formula & space group & case & theory & remark & result \\
\hline
LaAuGa & P-6m2 & - & r2SCAN & - & plasma frequency 2.95 eV; rms Fermi velocity 4.00 ×10⁵ m/s; resistivity times mean free path 26.7 ×10⁻¹⁶ Ω m²; lowest plasma frequency 2.87 eV; highest plasma frequency 2.99 eV; resistivity times mean free path along best axis 22.2 ×10⁻¹⁶ Ω m² \\
Mg2Pt2In & C2/c & - & r2SCAN & - & interband ε2 (0.5 eV) 83; interband ε2 (0.75 eV) 57; interband ε2 (1 eV) 42; interband ε2 (1.25 eV) 26; interband ε2 (1.5 eV) 17; interband ε2 (2 eV) 13 \\
Ti5In4 & I4/mmm & - & r2SCAN & - & volume 19.1 Å³ per atom \\
Fe2Co8Rh & C2/m & - & r2SCAN & - & resistivity times mean free path along worst axis 11.6 ×10⁻¹⁶ Ω m²; spin polarisation of current 64 % \\
K2Sn(NH2)6 & R-3 & V_N & DD-RSH-CAM & further charges may be stable & transition level above valence band (+1/-1) 4.99 eV; transition level below conduction band (+1/-1) 1.06 eV \\
Ti2FeCo2 & Immm & -2% uniaxial strain along [001] & PBEsol & - & longest distance from Fe to its first shell of neighbours 2.316 Å; mean transverse strain 0.625 % \\
Nb4Pt5Ge5 & I-4 & - & r2SCAN & - & mean Bader charge (Nb) 1.54 e; mean Bader charge (Pt) -1.37 e; mean Bader charge (Ge) 0.14 e \\
ScIrO4 & P21/c & - & r2SCANh & - & theoretical band gap 1.06 eV \\
La2SiO4(CN2) & P21/c & - & r2SCAN & - & rms displacement along one axis at 298 K (La) 0.077 Å; rms displacement along one axis at 298 K (Si) 0.071 Å; rms displacement along one axis at 298 K (C) 0.087 Å; rms displacement along one axis at 298 K (O) 0.099 Å; rms displacement along one axis at 298 K (N) 0.098 Å \\
In4SeS2 & R-3m & on the lattice of Bi4SeS2 & optB86b-vdW & - & theoretical band gap 0.00 eV \\
Co3ZnAl2 & P4/mmm & - & PBEsol & - & bulk modulus 192 GPa \\
orthorhombic Ag2GeS3(100) covered by hexagonal CdS(10-10), fit 2 & - & - & r2SCAN+rVV10 with HSE06 band edges & - & valence offset (film less substrate) -0.387 eV; conduction offset (film less substrate) 0.184 eV \\